DFT results

According to DFT (LDA), a freestanding sheet of MnCr2O8 (P-3) (2L) has a surface EA of 7.4 eV.
According to DFT (r2SCAN), TaBe2 (Fd-3m) has a V/N of 11 Å3/atom.
At the DFT (r2SCAN) level, La2O2Te (P63/mmc) shows a mean onsite force constant of the lanthanum atoms of 164 N/m, a mean onsite force constant of the oxygen atoms of 104 N/m and a mean onsite force constant of the tellurium atoms of 89 N/m.
At the strained cells' levels (r²SCAN, without spin-orbit coupling) level, ordered SnSe0.5S0.5 (Pmc2_1) (temperature: 900, bands: hse06, carriers: electrons, doping: 19) shows an electron deformation potential of 2.3 eV.